1. HgMg2S2Se (P3m1): MACE-MPA-0 (machine-learned potential) unit cell volume 154.6 Å³, number of atoms in the cell 6
2. MgCr2O4 (Fd-3m): PBE+U unit cell volume 599.8 Å³, number of formula units Z 8
3. SrZnAl (#62): DFT (r2SCAN) cell volume V (12 atoms) 290.4 Å³
4. Li<sub>3</sub>SbS<sub>4</sub> (#121): r²SCANh volume of the unit cell (16 atoms) 347.2 Å³
5. Li4MgPdHg2 (I4/mmm): DFT (r2SCAN) conventional cell volume 261.4 Å³, number of atoms in the cell 16, volume per atom 16.34 Å³
6. Sc<sub>4</sub>AlInN<sub>6</sub> (#8): PET-MAD-S 1.6 (machine-learned potential) conventional cell volume (Z = 2) 265.5 Å³
7. ScO<sub>2</sub> (#12): r²SCAN+rVV10 conventional cell volume 125.5 Å³, number of formula units Z 4, volume per atom 10.46 Å³
8. Mg<sub>2</sub>CoPd (#225): DFT (r2SCAN) cell volume 246.4 Å³, number of formula units Z 4, volume per atom 15.40 Å³
9. Ga2O3 (Ia-3): DFT (r2SCAN) unit-cell volume (80 atoms) 800.8 Å³
10. Cu<sub>8</sub>Sn (#139): MS1 volume of the unit cell 222.4 Å³, number of formula units Z 2, volume per atom 12.36 Å³
11. 2H-CuScO<sub>2</sub> (#194): DFT (PBEsol) cell volume V 100.9 Å³, number of formula units Z 2
12. ordered IrPdGe<sub>0.5</sub>Si<sub>1.5</sub> (#6): DFT (PBEsol) unit cell volume 118.1 Å³, number of atoms in the cell 8, volume per atom 14.77 Å³
13. ZnCd<sub>3</sub>S<sub>2</sub>Se<sub>2</sub> (#8): PET-OMat-S (machine-learned potential) conventional cell volume 421.9 Å³, number of formula units Z 2, volume per atom 26.37 Å³
14. HI<sub>3</sub> (#11): r²SCAN+D3(BJ) cell volume V 301.0 Å³, number of formula units Z 2, volume per atom 37.62 Å³
15. Sc2Te3 (Fmm2): r²SCAN+D3(BJ) unit cell volume 608.0 Å³, number of formula units Z 4
16. HfWO<sub>4</sub> (#65): DFT (PBE) volume of the unit cell 146.6 Å³, number of atoms in the cell 12